1. La2PdZn intermetallic (P4/mmm, No. 123): GGA-PBE cell volume 103.3 Å³, number of atoms in the cell 4, volume per atom 25.82 Å³
2. cubic perovskite thallium cadmium chloride: vdW-DF-C09 unit cell volume 137.0 Å³, number of atoms in the cell 5
3. SeO2 (selenium(IV) oxide) (P41212, No. 92): SevenNet-0 (machine-learned potential) unit cell volume 195.5 Å³, number of formula units Z 4, volume per atom 16.29 Å³
4. Cs2AgCuBrCl5 (Fmm2, No. 42): GGA-PBEsol volume of the unit cell (40 atoms) 1074 Å³, volume per atom 26.86 Å³
5. cadmium zinc selenide CdZn5Se6 (R3m, No. 160): r²SCAN volume of the conventional unit cell (hexagonal axes) 852.7 Å³, number of atoms in the cell 36, volume per atom 23.69 Å³
6. magnesium germanide Mg3Ge2 (P43212, No. 96): PET-MAD-S 1.6 (machine-learned potential) unit-cell volume 390.4 Å³, number of formula units Z 4, volume per atom 19.52 Å³
7. Mn2AlSi (I4/mmm): r²SCAN volume of the conventional unit cell 103.0 Å³, number of atoms in the cell 8
8. TiSSe (P3m1, No. 156): PBE+D3(BJ) cell volume (Z = 1) 57.95 Å³
9. RhPt intermetallic (P4/nmm, No. 129): WC unit cell volume (Z = 2) 57.87 Å³
10. cerium molybdenum oxide Ce2Mo3O10 (I4/mmm, No. 139): r2SCAN+U cell volume 387.6 Å³, number of atoms in the cell 30
11. rubidium zinc arsenide RbZnAs (P63/mmc, No. 194): HSEsol unit-cell volume (6 atoms) 166.2 Å³
12. Cu2FeSiSe4 (Fmm2): GGA-PBEsol cell volume V (32 atoms) 651.1 Å³, volume per atom 20.35 Å³
13. SrMgSn intermetallic (Pnma, No. 62): r²SCAN cell volume (12 atoms) 354.5 Å³
14. Ti3SiO8 (Cmmm, No. 65): MACE-MPA-0 (machine-learned potential) volume of the unit cell 237.9 Å³, number of atoms in the cell 24, volume per atom 9.911 Å³
15. Nb5Ga3 (I4/mcm): AM05 unit cell volume (32 atoms) 525.1 Å³
16. scheelite scandium vanadate: r²SCAN volume of the conventional unit cell 251.6 Å³, number of atoms in the cell 24, volume per atom 10.48 Å³
17. AcPO4 (Cmcm, No. 63): r²SCAN volume of the unit cell 363.6 Å³, number of atoms in the cell 24
18. 2H-copper scandium oxide (P63/mmc, No. 194): GGA-PBEsol cell volume (8 atoms) 100.9 Å³
19. Ca4CBr4 (I4/mmm, No. 139): GGA-PBEsol unit cell volume 433.5 Å³, number of atoms in the cell 18, volume per atom 24.09 Å³
20. Hf2IrZn (Fm-3m): r²SCAN cell volume V 282.2 Å³, number of formula units Z 4
21. Ce2SeH4 (R-3m, No. 166): r²SCAN cell volume (hexagonal axes, Z = 3) 305.1 Å³
22. Bi2O2S (I4/mmm): r2SCAN+rVV10 unit-cell volume (10 atoms) 174.8 Å³, volume per atom 17.48 Å³
23. gold arsenide Au2As (Fm-3m, No. 225): MS1 cell volume 235.0 Å³, number of formula units Z 4, volume per atom 19.58 Å³
24. CdHgSSe (R3m): SCAN conventional cell volume (hexagonal axes) 325.8 Å³, number of formula units Z 3, volume per atom 27.15 Å³
25. Ba8As4SeS (F-43m, No. 216): r²SCAN volume of the unit cell (56 atoms) 2524 Å³
26. La2CoPtN (P4/mmm): r²SCAN unit cell volume 98.75 Å³, number of formula units Z 1, volume per atom 19.75 Å³
27. Lu3Zn2Ga3WO14 (P321, No. 150): r²SCAN conventional cell volume 274.2 Å³, number of formula units Z 1, volume per atom 11.92 Å³
28. Hg4Zn2Se3S3 (Cm): GGA-PBEsol conventional cell volume 600.3 Å³, number of atoms in the cell 24
29. CeCuOTe (P4/nmm, No. 129): MACE-MPA-0 (machine-learned potential) volume of the unit cell 156.5 Å³, number of formula units Z 2
30. zirconium nickel germanide Zr8Ni3Ge (P422, No. 89): PET-OMat-S (machine-learned potential) unit cell volume (12 atoms) 226.3 Å³
31. HgCr2Se4 (Fd-3m): LAK volume of the conventional unit cell (56 atoms) 1334 Å³
32. V2WRu3Si3 (Amm2): r²SCAN unit cell volume 245.6 Å³, number of atoms in the cell 18, volume per atom 13.65 Å³